Calculated properties

Formula	Symmetry	Method	Convex hull distance ΔE_hull [meV per atom]	E_coh per atom [eV atom⁻¹]	Total DOS at the Fermi energy [per eV per atom]	Band value of the electronic specific heat coefficient [mJ/(mol K²)]	Theoretical density [g/cm3]	Formation enthalpy with spin-orbit coupling [eV atom⁻¹]
Ti6PtSe2	P-62m	DFT (r2SCAN)	82	5.14	0.47	9.90	7.25	-0.828